Simulation summary

According to PET-OMat-S (machine-learned potential), TaIrSi2 (Pmn21) has a cell volume (8 atoms) of 115.9 Å³ and a volume per atom of 14.49 Å³.
At the DFT (LDA) level, hexagonal diamond Si (P6$_3$/mmc) shows a cell volume of 78.74 Å³, a number of atoms in the cell of 4 and a volume per atom of 19.69 Å³.
At the DFT-r2SCAN level, Ti$_3$SnC (Cmcm) shows a cell volume of 308.4 Å³ and a number of formula units Z of 4.
According to DFT-r2SCAN, MgHf$_2$ (R$\bar{3}$m) has a cell volume (hexagonal axes, Z = 3) of 202.8 Å³.
At the PBE+D3 level, LiAlI$_4$ (P$\bar{4}$m2) (remark: doubtful: it relaxed to a cell whose proportions differ from the given one's by over 8%) shows a cell volume (6 atoms) of 205.2 Å³.
According to MACE-MPA-0 (machine-learned potential), ZrNbMoN$_3$ (P2$_1$/m) (remark: doubtful: it relaxed to a cell whose proportions differ from the given one's by over 8%) has a cell volume (12 atoms) of 134.3 Å³.
According to DFT-r2SCAN, LaFeO3 (Cmcm) has a cell volume of 914.4 Å³ and a number of formula units Z of 12.
According to r2SCAN+rVV10, La8Ge3AsTe4 (R-3m) has a cell volume (hexagonal axes) of 1549 Å³ and a number of atoms in the cell of 48.